{"compound": "RbAs", "space_group": "P3121", "method": "HSEsol", "cell volume [Å³]": 212.9, "number of atoms in the cell": 6}
{"compound": "CuReO₄", "space_group": "Cmcm, #63", "method": "HSE", "conventional cell volume (Z = 4) [Å³]": 438.5}
{"compound": "Mg₃WAu₁₂", "space_group": "P4/mmm, #123", "method": "GGA-PBEsol", "unit-cell volume (16 atoms) [Å³]": 270.4}
{"compound": "In₃GaP₄", "space_group": "P4̄m2, #115", "method": "GFN1-xTB (tight binding)", "conventional cell volume [Å³]": 202.1, "number of atoms in the cell": 8, "volume per atom [Å³]": 25.27}
{"compound": "Pb₃CdTe₄", "space_group": "R3̄m, #166", "method": "GFN1-xTB (tight binding)", "cell volume V (hexagonal axes, Z = 3) [Å³]": 715.3, "volume per atom [Å³]": 29.80}
{"compound": "AgInSnSe4", "space_group": "I-4", "method": "r2SCAN+rVV10", "cell volume V (Z = 2) [Å³]": 389.2}
{"compound": "AgIn2AsTe2", "space_group": "I-4m2", "method": "r2SCAN+rVV10", "conventional cell volume [Å³]": 378.7, "number of formula units Z": 2}
{"compound": "bcc Mo", "method": "GGA-PBE", "conventional cell volume [Å³]": 31.53, "number of atoms in the cell": 2}